Calculated properties

r2SCAN+U gives CaCrP2O7 in P-1 a volume scaling exponent of the magnetic moment of 0.07 and a bulk modulus B of 59.9 GPa.